DFT results

Within r2SCAN meta-GGA, the (311) surface of InAuTi (space group F-43m) (outermost layer Au, subsurface In and, on the other side, outermost layer Ti, subsurface In) is found to have a mean surface energy of 1.54 J/m² and a mean tensile surface stress averaged over directions of 0.5 N/m.

Al2Ga2InAs5 (space group Cm) was studied in r2SCAN meta-GGA (remark: doubtful: the cell and its end members may not have kept one structure), where its energy of mixing from In3Al2As5 and Ga3Al2As5 in the C2/m structure equals 7.326 meV/atom.

Within r2SCAN meta-GGA, the 99Ru Mössbauer spectrum of Sc4NbRu5 (space group P4/mmm) is found to have a mean isomer shift against Ru metal of -0.08 mm/s.

Within DFT (PBEsol), TlYSSe (space group P-6m2) is found to have a static dielectric constant of 22.3.

Within HSE06 hybrid DFT, Au2K2RbCsSb2 (space group Pm) ((001) in-plane biaxial strain of -1.5%, no out-of-plane cell relaxation) is found to have a calculated band gap of 1.59 eV.

Within HSE06 hybrid DFT, YF3 (space group P63/m) is found to have a calculated least direct gap of 10.62 eV and a calculated band gap with spin-orbit coupling of 10.43 eV.

Within r2SCAN+rVV10, Ba3Au2P4 (space group C2/m) is found to have a permittivity at 633 nm (ε1) of 5.9 and a permittivity at 633 nm (ε2) of 10.

Within r2SCAN meta-GGA, LaAu2S4O16 (space group C2/m) (remark: without LO-TO splitting) is found to have a highest zone-center phonon of 1224 cm⁻¹.